Simulation summary

DFT (r2SCAN) gives MgPdAl2 (space group No. 63) a magnetic moment of 0.00 μ_B/atom.